Simulation summary

Na1 O4 V2 [Pmmn, No. 59] | hybrid DFT (HSE06) | calculated band gap: 1.46 eV